Calculated properties

Hg2ZnMnTe4 (space group I-42m) / r²SCAN+rVV10 / net moment 0.00 μB per atom
Cs2Pb(SeO3)2 (space group R-3m) / r²SCAN / volume 20.6 Å³ per atom
Zr6PtSb2 (space group P-62m) / PBEsol / energy of formation -0.78 eV per atom
HfTiN (space group P3m1) / PBEsol / energy of formation -1.32 eV per atom
Ca3Au2Bi2 (space group Cmmm) / PBEsol / density 8.48 g/cm³ / energy above competing phases 20 meV/atom / states at Fermi level 0.34 per eV per atom
amorphous Hf60Al16Zr16La8 oxide / r²SCAN+rVV10 (remark: a learned potential made the glass) / harmonic heat capacity (500 K) 0.382 J/(g K) / harmonic heat capacity (600 K) 0.395 J/(g K)
Sr9Cr5O18 (space group Cmc21) / r²SCAN / Curie temperature 71 K / mean field temperature 166 K / Curie Weiss temperature -105 K
RbFeSe2 (space group C2/c) / r²SCAN+rVV10 / mean electron mass 4.60 electron masses
amorphous Ga0.6Y0.4O1.5 on a GaN substrate / dielectric-dependent PBE0 (remark: a learned potential made the glass) / theoretical insulator gap 5.310 eV
Ga2GeSe (space group I-42d) / r²SCAN / mean longitudinal polar phonon 26 meV
Si2Te3 (space group C2) / HSE06 / theoretical band gap 1.89 eV [lab value: Si2Te3 (hexagonal, P-31c): band gap = 1.89 eV]
Co(HCO2)2·2H2O (space group P21/c), neutral oxygen-site vacancy / r²SCAN+U / change of the net moment by a vacancy 0.00 μB
CCl2F2 (space group Fdd2) / rev-vdW-DF2 / mean electron mass 2.74 electron masses
Al5N4 (space group P3m1) / r²SCAN / net moment 0.00 μB per atom
SrMo2O5(SeO3)2 (space group P-1) / r²SCAN+rVV10 / shear modulus 26.4 GPa / Young's modulus 65.5 GPa / Poisson ratio 0.24 / density 4.40 g/cm³ / hydrostatic bulk modulus 32.5 GPa / universal anisotropy index 2.5
AgCuZnPbSe4 (space group I-4) / PET-OMat-S (machine-learned potential) / lowest optical phonon at the zone centre (negative if imaginary) 44.57 cm⁻¹